Simulation summary

Formula; Space group; Case; Theory; Remark; Result
BaSrO2; R-3m; -; G0W0 with spin-orbit coupling; -; theoretical electronic band gap 4.6 eV
NiRh2Zn4; No. 139; -; r²SCAN; -; "dNN(Ni–Zn) 2.52 Å; dNN(Rh–Zn) 2.52 Å"
La3Co2; R-3c; -; r²SCAN; -; magnetic moment per atom 0.0 μ_B/atom
hexagonal BN(0001)/graphene; -; -; r²SCAN+rVV10; this method missed its lab check; static εzz of the film (z along the normal) 3.26
CaCl5FeTl; No. 15; -; HSE; -; theoretical electronic band gap 3.7 eV
Be2MgS3; No. 9; Be on the Mg site, growth conditions most conducive to defect formation; r²SCAN with HSE06 band edges; -; "ΔEf(q = +2) with the Fermi energy at the VBM 0.14 eV; ΔEf(q = +1) with the Fermi energy at the VBM -0.14 eV; ΔEf(q = 0) with the Fermi energy at the VBM 0.01 eV; ΔEf(q = -2) with the Fermi energy at the VBM 9.16 eV"
As3P2Sc6Se; No. 12; -; r²SCAN; -; bulk elastic modulus 95 GPa
Al2O4Zn spinel; -; substitutional vanadium on the Zn site, 1 of 8 replaced; PBEsol+DMFT; -; "largest long-lived d-shell local moment in the paramagnetic state 2.888 μ_B; largest instantaneous d-shell magnetic moment 2.951 μ_B"
Cu2HgPbS2Se2; No. 42; -; GGA-PBEsol; -; density of states within about 0.2 eV of the Fermi energy 0.296 states/eV per atom
GaSnSr2; No. 11; -; r²SCAN; -; "number of electrons in occupied 4s states per Ga atom 1.5; normalized first moment of the occupied Ga 4s projected density of states about EF -5.62 eV; number of electrons in occupied 4p states per Ga atom 2.8; normalized first moment of the occupied Ga 4p projected density of states about EF -1.32 eV; number of electrons in occupied 5s states per Sn atom 1.5; normalized first moment of the occupied Sn 5s projected density of states about EF -6.97 eV"
InSb2ScTe6; No. 44; -; SevenNet-l3i5 (machine-learned potential); -; volume 32 Å^3/atom
ordered Ga0.2Al0.8N; No. 71; -1.5% uniaxial strain parallel to [010]; r²SCAN; -; "lowest optical phonon frequency at Γ (imaginary shown as negative) 157.6 1/cm; κl,avg (300 K) 31.68 W m⁻¹ K⁻¹; average κL at 300 K (isotopically pure) 31.91 W m⁻¹ K⁻¹"